{"compound": "ScZr₂NiIr₂Al₃", "space_group": "No. 38", "method": "r2SCAN meta-GGA", "worst-axis resistivity scaling figure of merit ρ_0 × λ [×10⁻¹⁶ Ω m²]": 31.0}